First-principles data

## MnFeMoSb2(PO4)6 (space group R3)
r2SCAN+U results
density: 3.77 g cm⁻³
decomposition energy (negative if stable): 7 meV/atom

## Ta0.67Zr0.33O2.33 glass
r2SCAN+rVV10 results
remark: a learned potential made the glass
density: 7.109 g cm⁻³
Young's modulus E: 104.063 GPa
mean number of nearest neighbours around a cation: 5.905
avg. bond length: 2.019 Å
formation energy relative to the pure elements: -3.211 eV per atom

## In2SnTe (space group R3m)
r2SCAN+rVV10 results
density: 5.48 g cm⁻³
decomposition energy (negative if stable): 62 meV/atom
E_coh per atom: 2.97 eV per atom
total density of states (TDOS) at E_F: 0.12 per eV per atom

## LiMgGaAlPbBi (space group Pm)
r2SCAN results
density: 6.23 g cm⁻³
decomposition energy (negative if stable): 40 meV/atom
E_coh per atom: 2.70 eV per atom
total density of states (TDOS) at E_F: 0.19 per eV per atom

## GaHfN2 (space group P2/m)
r2SCAN results
density: 9.37 g cm⁻³
E_coh per atom: 5.94 eV per atom
total density of states (TDOS) at E_F: 0.136 per eV per atom

## URhGa5 (space group P4/mmm)
r2SCAN results
density: 9.05 g cm⁻³

## CaPb2 (space group P-3m1)
optB86b-vdW results
density: 7.94 g cm⁻³
total density of states (TDOS) at E_F: 0.147 per eV per atom

## Al0.51Ta0.49O1.99 glass
r2SCAN+rVV10 results
remark: a learned potential made the glass
density: 5.84 g cm⁻³